DFT results

| Formula | Symmetry | Theory | Result |
|---|---|---|---|
| orthorhombic PtSiZr | Pnma | GGA-PBE | cell volume V (Z = 4) 198.2 Å³; volume per atom 16.52 Å³ |
| tetragonal CaIn2Se4 | I-4 | PET-MAD-S 1.6+D3(BJ) (machine-learned potential) | cell volume V 400.3 Å³; number of atoms in the cell 14 |
| K5AuPSb | P63mc | PET-MAD-S 1.6+D3(BJ) (machine-learned potential) | cell volume V 558.5 Å³; number of atoms in the cell 16 |
| tetragonal AcAl2Cu2 | I4/mmm | r²SCAN | cell volume V 197.7 Å³; number of formula units Z 2; volume per atom 19.77 Å³ |
| tetragonal Cd5Pd5Sb | I4mm | r2SCAN+rVV10 | cell volume V (22 atoms) 390.9 Å³ |
| Al5Sb3Te3 | Pmm2 | PET-MAD-S 1.6 (machine-learned potential) | cell volume V (Z = 1) 341.7 Å³; volume per atom 31.06 Å³ |
| cristobalite-type BPO4 | I-4 | PBE+D3(BJ) | cell volume V 125.9 Å³; number of formula units Z 2 |
| Cd3SeTe2 | Pmm2 | PET-MAD-S 1.6 (machine-learned potential) | cell volume V (Z = 2) 396.5 Å³; volume per atom 33.05 Å³ |
| tetragonal Sb2Sn3Te3 | P4/mmm | r²SCAN | cell volume V 250.7 Å³; number of atoms in the cell 8 |
| triclinic Ag7As8CuHgO32Sr7 | P1 | r2SCANh | cell volume V (56 atoms) 832.2 Å³ |
| orthorhombic MgOSrTe | Cmcm | GGA-PBE | cell volume V 375.4 Å³; number of atoms in the cell 16; volume per atom 23.47 Å³ |
| orthorhombic C2Cr3 | Pnma | HSEsol | cell volume V 177.8 Å³; number of atoms in the cell 20; volume per atom 8.890 Å³ |
| orthorhombic AsP3Pd2Sr | Imm2 | r2SCAN+SOC | cell volume V (Z = 2) 283.9 Å³; volume per atom 20.28 Å³ |
| monoclinic CuK2SbSe4 | C2 | r2SCAN+rVV10 | cell volume V 465.1 Å³; number of atoms in the cell 16 |
| tetragonal MnO3V | I41/amd | r2SCAN+U | cell volume V 592.4 Å³; number of atoms in the cell 40 |
| cubic PbRaSe2 | Fm-3m | optB86b-vdW | cell volume V 474.6 Å³; number of atoms in the cell 16 |
| monoclinic CaO5Ti2 | C2/m | r²SCAN | cell volume V 360.6 Å³; number of atoms in the cell 32 |
| orthorhombic CTaTi | Imma | r²SCAN | cell volume V 322.6 Å³; number of formula units Z 8; volume per atom 13.44 Å³ |
| CsPdCl3 | C2/m | r²SCAN | cell volume V 661.8 Å³; number of formula units Z 4 |
| tetragonal CNNbTa | P4/mmm | GGA-PBE | cell volume V 43.92 Å³; number of formula units Z 1; volume per atom 10.98 Å³ |
| hexagonal C6Mg | P6/mmm | GGA-PBE | cell volume V (Z = 1) 123.6 Å³ |
| hexagonal NH4In(C2O4)2·2H2O | P6222 | r2SCAN+rVV10 | cell volume V 792.7 Å³; number of formula units Z 3 |
| monoclinic MgO16W4Zn3 | P2 | r²SCAN | cell volume V 262.8 Å³; number of formula units Z 1 |
| tetragonal C2Cu3Ru3Sc2 | P4mm | GGA-PBE | cell volume V (10 atoms) 133.0 Å³ |